Simulation summary

With r2SCAN+rVV10, we obtain for WO2I2·H2O in Pmn21 a magnetic moment per formula unit of 0.00 μB.